Simulation summary

formula & symmetry & case & theory & mean-field Néel temperature from the magnetic force theorem [K] \\
\hline
Mn3CN & I4mm & transition: Néel & PBE force theorem, mean field & 1104 \\